AlRhRuTi [Imm2] was studied in PBEsol, where its density of states within about 0.4 eV of the Fermi energy equals 0.151 states/eV per atom.

Within HSE06, PdCuTe2Se2 [P2] (4 + 4 superlattice) is found to have a density of states within about 0.4 eV of the Fermi energy of 0.347 states/eV per atom.

A neutral vacancy on the Zr sublattice (12-fold site) in Zr<sub>4</sub>N [Pm-3m] (40-atom cell) was studied in PBEsol, where its density of states within about 0.4 eV of the Fermi energy equals 0.840 states/eV per atom.

Ru2CuCo2 [Cm] was studied in PBEsol, where its density of states within about 0.4 eV of the Fermi energy equals 1.242 states/eV per atom, its spin polarization near E<sub>F</sub> equals -13.28 % and its highest spin magnetic moment among all atomic sites equals 1.349 Bohr magnetons.

Ti<sub>4</sub>Zr<sub>3</sub>HfN<sub>8</sub> [R3m] was studied in r²SCAN+D3(BJ)-ATM+SOC, where its density of states within about 0.4 eV of the Fermi energy equals 0.375 states/eV per atom.

Within optB86b-vdW, FeMoV<sub>2</sub> [Fm-3m] is found to have a density of states within about 0.4 eV of the Fermi energy of 0.823 states/eV per atom.

A neutral vacancy on the C sublattice (next to 4 Nb and 2 Ta) in TaNb<sub>4</sub>TiC<sub>6</sub> [P1] (36-atom cell) was studied in LDA, where its density of states within about 0.4 eV of the Fermi energy equals 0.341 states/eV per atom.

Sr3CaAl8 [P3m1] was studied in BEEF-vdW, where its density of states within about 0.4 eV of the Fermi energy equals 0.489 states/eV per atom.

Within r²SCAN+SOC, a neutral vacancy on the Sn sublattice (site 1 of 2) in GeSiCSn [Pm] (32-atom cell) is found to have a density of states within about 0.4 eV of the Fermi energy of 0.114 states/eV per atom.

Within r²SCAN, Cd substituting for Al (next to 10 Al and 3 Co) in Co2Al5 [P63/mmc] (1 in 20) is found to have a density of states within about 0.4 eV of the Fermi energy of 0.346 states/eV per atom.

Ag incorporated on the Cu sublattice (site 2 of 3) in Zn<sub>4</sub>Cu<sub>3</sub>Ti [P4/mmm] (1 in 12) was studied in BEEF-vdW, where its density of states within about 0.4 eV of the Fermi energy equals 0.506 states/eV per atom.

Within SCAN+rVV10, Zr6RhSn [Pm-3] is found to have a density of states within about 0.4 eV of the Fermi energy of 1.095 states/eV per atom.